Computed values

When CuAsO4 (I41md) is calculated with PBEsol+DMFT, the electronic heat capacity coefficient γ is 4.740 mJ/(mol K²).